Calculated properties

CaHgGe (P6_3mc) by DFT-r2SCAN → perceptual lightness L* 83, a* value -3, CIELAB b* -4, C* 5
Ba5Ga5Bi (P-6m2) by DFT-r2SCAN → perceptual lightness L* 74, a* value 3, CIELAB b* -1, C* 4